Nb4TaW in P2/m, monoclinic by r²SCAN => unit cell volume 105.5 Å³, number of atoms in the cell 6, volume per atom 17.58 Å³